Calculated properties

Eu2H3Br (P-3m1) was studied in r2SCAN meta-GGA, where its energy above hull equals 0.0 meV/atom, its cohesive energy equals 3.24 eV/atom and its density equals 6.36 g/cm³.

LaZnAl11O19 (P6_3mc, no. 186) was studied in r2SCAN meta-GGA, where its highest phonon frequency equals 882 cm-1, its mean phonon frequency equals 474 cm-1, its Debye temperature of the mean phonon frequency equals 908 K, its widest phonon gap equals 12 cm-1, its zero point energy equals 88.1 meV/atom and its isochoric specific heat at 298 K equals 0.648 J/(g K).

EuZnSb2 (P4/nmm) was studied in r²SCAN+rVV10, where its quadrupole coupling size (Zn) equals 4.46 MHz and its highest NQR line (Zn) equals 1.34 MHz.

Ba2LuAlSe5 (P-1, no. 2) was studied in r²SCAN+rVV10, where its quadrupole coupling size (Al) equals 4.66 MHz and its highest NQR line (Al) equals 1.26 MHz.

Ni2Rh3Ir2 (P-1, no. 2) was studied in r2SCAN meta-GGA, where its log moment slope with log volume equals 11.1 and its hydrostatic bulk modulus equals 267 GPa.

Within r2SCAN meta-GGA, NbCr3Al2C2 (P3m1, no. 156) is found to have a formation energy of -0.2 eV/atom.

SrHfPt (P4/nmm, no. 129) was studied in HSE12s, where its lowest optical phonon at the zone centre (negative if imaginary) equals 64.12 cm⁻¹.

Within r2SCAN meta-GGA, YAg2Ga2 (P4/nmm, no. 129) is found to have a width of hyperbolic range of 0.00 eV and a mean interband ε2 from 800 to 2500 nm of 32.